DFT results

1. Br2C2Ir2La3 (Immm): r2SCAN+rVV10 unit cell volume 403.2 Å³, number of formula units Z 2
2. FNa4O4V (P21): DFT (PBE) unit cell volume (20 atoms) 312.0 Å³
3. AgTe (Pnma): r2SCAN-L unit cell volume (Z = 16) 869.4 Å³
4. Ba2AuO2I (R-3m): MACE-MPA-0 (machine-learned potential) unit cell volume (hexagonal axes) 538.3 Å³, number of atoms in the cell 18, volume per atom 29.90 Å³
5. Al2GaNb (I-4m2): r2SCAN meta-GGA unit cell volume 124.8 Å³, number of formula units Z 2
6. potassium nitrate phase IV: r2SCAN meta-GGA unit cell volume 279.8 Å³, number of atoms in the cell 20, volume per atom 13.99 Å³
7. GePmS4Tl (P21/m): r2SCAN+rVV10 unit cell volume (14 atoms) 351.7 Å³, volume per atom 25.12 Å³
8. La4Ti3O12 (R-3): r2SCAN meta-GGA unit cell volume (hexagonal axes, Z = 3) 702.8 Å³, volume per atom 12.33 Å³
9. Ga2O5Sr2 (C2/m): r2SCAN+D3(BJ)-ATM unit cell volume (Z = 2) 240.8 Å³, volume per atom 13.38 Å³
10. wurtzite cadmium telluride (P63mc): bond-order (force field) unit cell volume (Z = 2) 136.4 Å³
11. CoInNi (P3m1): DFT (PBEsol) unit cell volume (Z = 2) 79.65 Å³
12. MgMnRu2C (P4/mmm): r2SCAN meta-GGA unit cell volume 64.85 Å³, number of atoms in the cell 5, volume per atom 12.97 Å³